Calculations on CdZn4Te5 (P3m1, #156) with r2SCAN+rVV10 and r2SCAN yield a peak center of the strongest Raman line of 135 1/cm, a strongest Raman peak area as % of total spectral area of 14, an absolute Raman efficiency of the dominant peak of 39 ×10⁻⁹ per cm per sr, a Raman efficiency summed over all modes of 280 ×10⁻⁹ per cm per sr and an average electronic dielectric constant of 7.62.

Calculations on BaSnF4 (barium tetrafluorostannate) (P4/nmm, #129) with r2SCAN+rVV10 and r2SCAN yield a peak center of the strongest Raman line of 50 1/cm, a strongest Raman peak area as % of total spectral area of 23, an absolute Raman efficiency of the dominant peak of 67 ×10⁻⁹ per cm per sr, a Raman efficiency summed over all modes of 290 ×10⁻⁹ per cm per sr and an average electronic dielectric constant of 3.10.

Calculations on gamma-zinc orthophosphate with r2SCAN yield a peak center of the strongest Raman line of 949 1/cm, a strongest Raman peak area as % of total spectral area of 21, an absolute Raman efficiency of the dominant peak of 30 ×10⁻⁹ per cm per sr, a Raman efficiency summed over all modes of 140 ×10⁻⁹ per cm per sr and an average electronic dielectric constant of 2.82.

With r2SCAN+rVV10 and r2SCAN, we obtain for ZnIn2Te3S (P1, #1) a peak center of the strongest Raman line of 126 1/cm, a strongest Raman peak area as % of total spectral area of 31, an absolute Raman efficiency of the dominant peak of 7900 ×10⁻⁹ per cm per sr, a Raman efficiency summed over all modes of 25000 ×10⁻⁹ per cm per sr and an average electronic dielectric constant of 8.08.

Calculations on SrAu2GeSe4 (I222, #23) with r2SCAN+rVV10 and r2SCAN yield a peak center of the strongest Raman line of 188 1/cm, a strongest Raman peak area as % of total spectral area of 57, an absolute Raman efficiency of the dominant peak of 11000 ×10⁻⁹ per cm per sr, a Raman efficiency summed over all modes of 19000 ×10⁻⁹ per cm per sr and an average electronic dielectric constant of 7.50.

Calculations on SbO2 (diantimony tetroxide) (Pna2_1, #33) with r2SCAN yield a peak center of the strongest Raman line of 201 1/cm, a strongest Raman peak area as % of total spectral area of 35, an absolute Raman efficiency of the dominant peak of 600 ×10⁻⁹ per cm per sr, a Raman efficiency summed over all modes of 1700 ×10⁻⁹ per cm per sr and an average electronic dielectric constant of 4.80.

Calculations on WMo3S8 (P-6m2) with r2SCAN+rVV10 and r2SCAN yield a peak center of the strongest Raman line of 415 1/cm, a strongest Raman peak area as % of total spectral area of 27, an absolute Raman efficiency of the dominant peak of 1100 ×10⁻⁹ per cm per sr, a Raman efficiency summed over all modes of 4200 ×10⁻⁹ per cm per sr and an average electronic dielectric constant of 11.46.

With r2SCAN, we obtain for Ba3WO6 (tribarium tungstate) (C2/m, #12) a peak center of the strongest Raman line of 792 1/cm, a strongest Raman peak area as % of total spectral area of 18, an absolute Raman efficiency of the dominant peak of 110 ×10⁻⁹ per cm per sr, a Raman efficiency summed over all modes of 630 ×10⁻⁹ per cm per sr and an average electronic dielectric constant of 4.20.